{"formula": "Sc₅FePd₄", "sg": "P4/mmm, No. 123", "xc": "DFT (PBEsol)", "unit cell volume [Å³]": 167.7, "number of atoms in the cell": 10}
{"formula": "W", "sg": "Im-3m", "xc": "CHGNet 0.3.0 (machine-learned potential)", "conventional cell volume [Å³]": 32.32, "number of atoms in the cell": 2}
{"formula": "CaCu2Zn2", "sg": "I4/mmm", "xc": "HSE12s", "unit cell volume [Å³]": 185.2, "number of atoms in the cell": 10, "volume per atom [Å³]": 18.52}
{"formula": "In₂HfBr₆", "sg": "C2/m, No. 12", "xc": "DFT (PBEsol)", "unit cell volume [Å³]": 561.8, "number of formula units Z": 2}